Crystal  Symmetry  Case  Functional  Remark  Result
In3PuS6  P21/m  -  r²SCAN  -  E_above_hull 34 meV atom⁻¹; E$_{coh}$ 3.90 eV per atom; ρ 5.86 g/cc; E$_{form}$ (SOC) -1.075 eV per atom
Sc$_2$TeS$_2$  No. 71  $\mathrm{Mg_{Sc}}$ defect, defect formation energy minimized over growth conditions  r2SCAN+rVV10 with HSE06 band edges  further charges may be stable  defect formation energy at mid-gap 0.55 eV
NiAu$_2$GaO$_6$  No. 15  -  r2SCAN+U  -  pressure derivative of the band gap 27.9 meV/GPa; calculated V(dE_g/dV) -4.03 eV; calculated derivative of the smallest direct gap with respect to ln V -4.01 eV; d ln M/d ln V 1.32; K 144 GPa
Rh$_3$Pt$_5$  No. 139  $\mathrm{Va_{Pt}}^{0}$ defect (next to 6 Pt and 6 Rh), 32-atom host supercell  HSE  -  DOS within ~0.4 eV of E$_F$ 1.072 states/eV per atom
Co4SnS8  F-43m  at 600 K  r²SCAN  -  frequency at which the normalised accumulated lattice thermal conductivity for 100 nm crystallites reaches 50% 70 cm⁻¹; frequency at which the normalised accumulated lattice thermal conductivity for 100 nm crystallites reaches 90% 172 cm⁻¹
MgCd$_2$Zn$_2$S$_5$  No. 44  (010) face, slab thickness = 7.9 Å  r2SCAN+D3(BJ)  doubtful: it includes the strain energy of another functional's geometry  surface energy per unit area 0.64 J/m2
V8W  I4/mmm  Mn substituting for V (14-fold site), 1 in 24  r2SCAN+rVV10  -  substitutional energy -0.29 eV
pyrochlore Mn$_2$In$_2$O$_7$  -  -  r²SCAN  -  maximum atomic magnetic moment μ$_{max}$ 2.55 Bohr magnetons; magnetisation μ$_{0M}$ 0.61 T; ferromagnetic stabilization energy relative to the lowest competing magnetic order 9 meV per magnetic atom
Li$_2$MgZnAs$_2$  No. 115  -  r²SCAN  -  ab-plane effective electron mass 0.26 m_0; conduction-band effective mass along c 0.32 m_0
monoclinic ZrO2  P21/c  Ag on Zr's site  r2SCAN with HSE06 band edges  -  trap level E$_t$ − E$_v$ (3−/2−) 2.94 eV; trap depth E$_c$ − E$_t$ (3−/2−) 2.27 eV
4H-SiC  No. 186  $\mathrm{O_{C}}$-$\mathrm{As_{Si}}$  HSE  -  trap level E$_t$ − E$_v$ (2+/3+) 0.09 eV; trap depth E$_c$ − E$_t$ (2+/3+) 3.05 eV; trap level E$_t$ − E$_v$ (+/2+) 0.62 eV; trap depth E$_c$ − E$_t$ (+/2+) 2.52 eV
La$_2$Cu$_3$InGa$_4$  No. 115  -  r²SCAN  -  main component V$_{zz}$ of the EFG tensor at La 6.99 ×10²¹ V/m²; asymmetry parameter of the electric field gradient at La 0.44; abs(C$_Q$) for La 34.8 MHz; highest-frequency La NQR line 7.32 MHz; main component V$_{zz}$ of the EFG tensor at In -7.40 ×10²¹ V/m²; asymmetry parameter of the electric field gradient at In 0.00